Calculated properties

Within r²SCAN, monoclinic LiBa2GaO4 (space group P21/m, #11) is found to have an electrons per atom (filled shells, O 2p) of 5.3 and a band centre from the valence band top (filled shells, O 2p) of -1.33 eV.
Within r²SCAN, cubic Y12Ni6Sb (space group Im-3, #204) is found to have a calculated band gap of 0.0 eV.
CB electrons in tetragonal MgCdZn2S4 (space group I-42m, #121) was studied in HSE06+SOC, where its Seebeck coefficient at 900 K (doping 1e+18 per cm³) equals -443 μV/K, its Seebeck coefficient at 900 K (doping 1e+19 per cm³) equals -250 μV/K and its Seebeck coefficient at 900 K (doping 1e+20 per cm³) equals -94 μV/K.
A Se-on-S antisite defect in rhombohedral Ba2SeS (space group R-3m, #166) (at the chemical potential limit most favorable to the defect) was studied in r2SCAN+rVV10 with HSE06 band edges, where its formation energy with Fermi level in mid gap equals 0.19 eV.
Within r2SCAN+U, the (10-14) surface of MgNi4O8 (space group R-3m) (ending in half a plane of Ni over 2 O) is found to have a moment within spheres of topmost atoms (Ni) of 0.08 μB.
Within r2SCAN+rVV10 with HSE06 band edges, a vacant Te site in tetragonal AgAl3As2Te2 (space group P-4m2, #115) (remark: further charges may be stable) is found to have a zero phonon line (electron capture at charge 0) of 0.78 eV, a relaxation energy (electron capture at charge 0) of 0.21 eV, a mean phonon energy (electron capture at charge 0) of 24 meV, a lower bound on the Huang Rhys factor (electron capture at charge 0) of 8.8, a classical barrier to nonradiative capture (electron capture at charge 0) of 0.40 eV and an emission peak if radiative (electron capture at charge 0) of 0.58 eV.
Within r²SCAN, cubic YV2Al20 (space group Fd-3m, #227) is found to have an elastic constant (C11) of 175 GPa, an elastic constant (C12) of 64.4 GPa and an elastic constant (C44) of 69.3 GPa.
Within r²SCAN, tetragonal Nb6VNi (space group I4/mmm, #139) is found to have a states at the Fermi level per eV per atom of its element (Nb 4d) of 0.75, a states at the Fermi level per eV per atom of its element (V 3d) of 1.05 and a states at the Fermi level per eV per atom of its element (Ni 3d) of 0.63.
monoclinic Ir4Si5 (space group P21/m, #11) (at a temperature of 600 K) was studied in r²SCAN, where its cubic forces at classical thermal displacements percent of harmonic equals 20, its four phonon percent of heat carrying phonons scattering equals 9 and its tunnelling percent of conductivity equals 8.
Within r²SCAN, tetragonal Pd7CuP2 (space group I4/mmm, #139) is found to have a nearest neighbours (Pd–P) of 2.36 Å, a nearest neighbours (Pd–Cu) of 2.77 Å and a nearest neighbours (Pd–Pd) of 2.77 Å.
orthorhombic NaV6O11 (space group Cmc21, #36) was studied in r2SCAN+U, where its field gradient Vzz (Na) equals -0.47 ×10²¹ V/m², its field gradient's asymmetry (Na) equals 0.25, its quadrupole coupling size (Na) equals 1.17 MHz and its highest NQR line (Na) equals 0.593 MHz.
Y2MnRu3 (space group R-3m) was studied in r²SCAN, where its resistivity times mean free path along worst axis equals 34.7 ×10⁻¹⁶ Ω m² and its spin polarisation of current equals 18 %.
rhombohedral Li2MgPd3O8 (space group R-3m, #166) was studied in r²SCAN, where its quadrupole coupling size (Mg) equals 4.28 MHz and its highest NQR line (Mg) equals 1.28 MHz.
Ti3MnPd4 (space group P4/mmm) (-2.4% biaxial strain in the (001) plane) was studied in r²SCAN, where its density of states within about 0.2 eV of the Fermi level equals 0.546 states/eV per atom, its energy relative to the unstrained cell equals 9.328 meV/atom and its mean in-plane stress, positive in tension equals -4.013 GPa.
Within r²SCAN, Li3Mn8Al5 (space group I4/mmm) is found to have a density of 4.31 g/cm³, a cohesive energy of 3.16 eV/atom and a states at Fermi level of 0.524 per eV per atom.
Within r2SCAN with HSE06 band edges, Fe on Ca's site in Ca5Si2N6 (space group C2/m) (site 4i at 0.09 0 0.71, in the growth that favours it most) is found to have a formation energy with Fermi level at valence band top (charge +2) of -0.70 eV, a formation energy with Fermi level at valence band top (charge +1) of -0.23 eV, a formation energy with Fermi level at valence band top (charge 0) of 1.55 eV, a formation energy with Fermi level at valence band top (charge -1) of 4.47 eV and a formation energy with Fermi level at valence band top (charge -2) of 8.11 eV.